With DFT (r2SCAN), we obtain for CeAsTe in Pnma a unit-cell volume (12 atoms) of 336.0 Å³ and a volume per atom of 28.00 Å³. With optPBE-vdW, we obtain for Sn3Ge8Pb in #156 a unit-cell volume of 345.2 Å³ and a number of formula units Z of 1. Calculations on ZrOs intermetallic in #221 with DFT (PBE) (remark: doubtful) yield a unit-cell volume (2 atoms) of 35.35 Å³. Calculations on magnesium cadmium tin sulfide (MgCdSnS3) in #8 with hybrid DFT (HSE06) yield a unit-cell volume (Z = 2) of 250.6 Å³. With DFT (r2SCAN), we obtain for SnSi4N6 in #11 a unit-cell volume of 303.6 Å³ and a number of formula units Z of 2. Calculations on sodium lithium scandium sulfide (Na2LiSc3S6) in #10 with PET-MAD-S 1.6 (machine-learned potential) yield a unit-cell volume (Z = 1) of 221.2 Å³. With DFT (r2SCAN), we obtain for barium bismuth magnesium oxide (Ba3Bi2MgO9) in #194 a unit-cell volume of 459.3 Å³ and a number of formula units Z of 2. Calculations on scandium telluride (Sc2Te) in #164 with DFT (PBE) yield a unit-cell volume of 78.99 Å³ and a number of atoms in the cell of 3.